DFT results

Mn₅Fe₁₃Ga₇Ge₃ (Pmm2) by DFT-r2SCAN → total magnetic moment 48.04 μB per formula unit
gallium phosphate (C2) by DFT-r2SCAN → net magnetic moment per formula unit 0.00 μB